First-principles data

## Mg4AuCu3 (space group P4/mmm)
PET-MAD-S 1.6 (machine-learned potential) results
lowest optical phonon at the zone centre (negative if imaginary): 24.76 cm⁻¹